DFT-r2SCAN predicts that SrCa6Ir in C2/c has an elastic stiffness C11 of 34.2 GPa, an elastic stiffness C12 of 7.6 GPa, an elastic stiffness C13 of 8.7 GPa, an elastic stiffness C22 of 31.5 GPa, an elastic stiffness C23 of 10.2 GPa and an elastic stiffness C33 of 29.5 GPa.
DFT-r2SCAN gives AgMn2S4 in P2/m an elastic stiffness C11 of 90.9 GPa, an elastic stiffness C12 of 36.3 GPa, an elastic stiffness C13 of 28.6 GPa, an elastic stiffness C22 of 121 GPa, an elastic stiffness C23 of 37.2 GPa and an elastic stiffness C33 of 78.3 GPa.
DFT-r2SCAN gives α-Fe an elastic stiffness C11 of 222 GPa, an elastic stiffness C12 of 150 GPa and an elastic stiffness C44 of 101 GPa. In the lab, it shows a C11 of 226 GPa (α, 298 K), a C12 of 146 GPa (α, 298 K) and a C44 of 116 GPa (α (ferrite), single crystal).
DFT-r2SCAN predicts that Mn5B6 in Cmmm has an elastic stiffness C11 of 547 GPa, an elastic stiffness C12 of 117 GPa, an elastic stiffness C13 of 145 GPa, an elastic stiffness C22 of 513 GPa, an elastic stiffness C23 of 120 GPa and an elastic stiffness C33 of 401 GPa.
r2SCAN+rVV10 gives La4BiTe2Se in P2/m an elastic stiffness C11 of 103 GPa, an elastic stiffness C12 of 32.4 GPa, an elastic stiffness C13 of 49.7 GPa, an elastic stiffness C22 of 102 GPa, an elastic stiffness C23 of 49.8 GPa and an elastic stiffness C33 of 83.1 GPa.
r2SCAN+U predicts that Ba2CaYCo8O14 in P1 has an elastic stiffness C45 of 0.9 GPa, an elastic stiffness C46 of -3.7 GPa and an elastic stiffness C56 of 1.4 GPa.
DFT-r2SCAN predicts that FeZn5 in Cmmm has an elastic stiffness C11 of 162 GPa, an elastic stiffness C12 of 79.7 GPa, an elastic stiffness C13 of 81.5 GPa, an elastic stiffness C22 of 171 GPa, an elastic stiffness C23 of 83.1 GPa and an elastic stiffness C33 of 162 GPa.
DFT-r2SCAN predicts that LaY5Ag4 in P4/mmm has an elastic stiffness C11 of 89.9 GPa, an elastic stiffness C12 of 42.9 GPa, an elastic stiffness C13 of 38.7 GPa, an elastic stiffness C33 of 75.1 GPa, an elastic stiffness C44 of 32.2 GPa and an elastic stiffness C66 of 26.8 GPa.
DFT-r2SCAN predicts that TmAl in Pbcm has an elastic stiffness C44 of 46.5 GPa, an elastic stiffness C55 of 37.0 GPa and an elastic stiffness C66 of 57.6 GPa.
DFT-r2SCAN gives K3B6O10Cl in R3m an elastic stiffness C11 of 132 GPa, an elastic stiffness C12 of 27.4 GPa, an elastic stiffness C13 of 40.3 GPa, an elastic stiffness C33 of 60.6 GPa, an elastic stiffness C44 of 41.9 GPa and an elastic stiffness C14 of 18.4 GPa.
DFT-r2SCAN gives Ru2ZnB in Cmcm an elastic stiffness C11 of 387 GPa, an elastic stiffness C12 of 172 GPa, an elastic stiffness C13 of 164 GPa, an elastic stiffness C22 of 312 GPa, an elastic stiffness C23 of 185 GPa and an elastic stiffness C33 of 444 GPa.
DFT-r2SCAN predicts that AgIn2Ga in Amm2 has an elastic stiffness C11 of 62.5 GPa, an elastic stiffness C12 of 39.1 GPa, an elastic stiffness C13 of 51.5 GPa, an elastic stiffness C22 of 59.1 GPa, an elastic stiffness C23 of 55.8 GPa and an elastic stiffness C33 of 83.0 GPa.
DFT-r2SCAN gives Li2ZnGeS4 in Pc an elastic stiffness C46 of -0.4 GPa.
DFT-r2SCAN gives Sc6Co5Rh in Cmmm an elastic stiffness C11 of 205 GPa, an elastic stiffness C12 of 60.9 GPa, an elastic stiffness C13 of 56.8 GPa, an elastic stiffness C22 of 206 GPa, an elastic stiffness C23 of 57.2 GPa and an elastic stiffness C33 of 200 GPa.
r2SCAN+rVV10 gives C16H10S2 in P-1 an elastic stiffness C45 of -2.6 GPa, an elastic stiffness C46 of 0.6 GPa and an elastic stiffness C56 of -1.4 GPa.
DFT-r2SCAN gives Ba2Pt6SnSi in C2/m an elastic stiffness C44 of 46.6 GPa, an elastic stiffness C55 of 26.5 GPa, an elastic stiffness C66 of 40.7 GPa, an elastic stiffness C15 of -0.8 GPa, an elastic stiffness C25 of -12.2 GPa and an elastic stiffness C35 of 0.1 GPa.
DFT-r2SCAN predicts that KSb2(PO4)(SO4)2 in P-1 has an elastic stiffness C45 of -1.8 GPa, an elastic stiffness C46 of 0.4 GPa and an elastic stiffness C56 of -5.4 GPa.
DFT-r2SCAN gives Y3Ir2Ga in P4/mmm an elastic stiffness C11 of 133 GPa, an elastic stiffness C12 of 120 GPa, an elastic stiffness C13 of 82.1 GPa, an elastic stiffness C33 of 126 GPa, an elastic stiffness C44 of 52.7 GPa and an elastic stiffness C66 of 56.0 GPa.
r2SCAN+U predicts that mullite-type PrMn2O5 has an elastic stiffness C44 of 90.6 GPa, an elastic stiffness C55 of 71.2 GPa and an elastic stiffness C66 of 73.4 GPa.
DFT-r2SCAN gives Ti4AuZn in P4/mmm an elastic stiffness C11 of 212 GPa, an elastic stiffness C12 of 72.5 GPa, an elastic stiffness C13 of 121 GPa, an elastic stiffness C33 of 154 GPa, an elastic stiffness C44 of 113 GPa and an elastic stiffness C66 of 64.2 GPa.
DFT-r2SCAN predicts that Nb2Rh2GaSb in I-42d has an elastic stiffness C11 of 256 GPa, an elastic stiffness C12 of 136 GPa, an elastic stiffness C13 of 135 GPa, an elastic stiffness C33 of 252 GPa, an elastic stiffness C44 of 80.1 GPa and an elastic stiffness C66 of 81.4 GPa.
DFT-r2SCAN gives Tb4Co2C3 in P2/m an elastic stiffness C44 of 31.1 GPa, an elastic stiffness C55 of 47.8 GPa, an elastic stiffness C66 of 34.8 GPa, an elastic stiffness C15 of 0.8 GPa, an elastic stiffness C25 of 2.0 GPa and an elastic stiffness C35 of 11.3 GPa.
r2SCAN+rVV10 predicts that Na2CeCu2Te4 in C2/m has an elastic stiffness C44 of 6.7 GPa, an elastic stiffness C55 of 6.7 GPa, an elastic stiffness C66 of 11.5 GPa, an elastic stiffness C15 of 5.7 GPa, an elastic stiffness C25 of 1.2 GPa and an elastic stiffness C35 of -0.2 GPa.
DFT-r2SCAN gives Cu2MgSbS4 in I-42m an elastic stiffness C11 of 81.7 GPa, an elastic stiffness C12 of 58.4 GPa, an elastic stiffness C13 of 57.7 GPa, an elastic stiffness C33 of 82.8 GPa, an elastic stiffness C44 of 3.1 GPa and an elastic stiffness C66 of 21.8 GPa.
DFT-r2SCAN predicts that LaHo3S6 in P21/m has an elastic stiffness C44 of 40.0 GPa, an elastic stiffness C55 of 36.6 GPa, an elastic stiffness C66 of 27.8 GPa, an elastic stiffness C15 of 0.0 GPa, an elastic stiffness C25 of -0.8 GPa and an elastic stiffness C35 of -10.4 GPa.
r2SCAN+rVV10 predicts that CsMgCl3 in P63/mmc has an elastic stiffness C11 of 36.9 GPa, an elastic stiffness C12 of 12.7 GPa, an elastic stiffness C13 of 5.8 GPa, an elastic stiffness C33 of 63.2 GPa and an elastic stiffness C44 of 5.0 GPa.
r2SCAN+rVV10 gives C16H20Cl2FeMnN6O2 in P-1 an elastic stiffness C24 of -0.7 GPa, an elastic stiffness C25 of 0.3 GPa, an elastic stiffness C26 of 0.9 GPa, an elastic stiffness C34 of 2.9 GPa, an elastic stiffness C35 of 0.3 GPa and an elastic stiffness C36 of -1.3 GPa.
DFT-r2SCAN predicts that LaBS3 in C2/m has an elastic stiffness C11 of 72.5 GPa, an elastic stiffness C12 of 36.3 GPa, an elastic stiffness C13 of 58.5 GPa, an elastic stiffness C22 of 160 GPa, an elastic stiffness C23 of 51.2 GPa and an elastic stiffness C33 of 102 GPa.
DFT-r2SCAN gives V2Te3 in P21/m an elastic stiffness C46 of 5.7 GPa.
r2SCAN+U+rVV10 predicts that FeP5O15 in P21/m has an elastic stiffness C44 of 9.9 GPa, an elastic stiffness C55 of 12.6 GPa, an elastic stiffness C66 of 26.3 GPa, an elastic stiffness C15 of 2.4 GPa, an elastic stiffness C25 of 1.5 GPa and an elastic stiffness C35 of 1.7 GPa.
DFT-r2SCAN predicts that Sr3In3Ga2 in Cmcm has an elastic stiffness C44 of 25.4 GPa, an elastic stiffness C55 of 37.5 GPa and an elastic stiffness C66 of 27.6 GPa.
DFT-r2SCAN gives AgAsSe2 in R-3m an elastic stiffness C11 of 120 GPa, an elastic stiffness C12 of 46.0 GPa, an elastic stiffness C13 of 54.8 GPa, an elastic stiffness C33 of 92.3 GPa, an elastic stiffness C44 of 22.8 GPa and an elastic stiffness C14 of 10.3 GPa.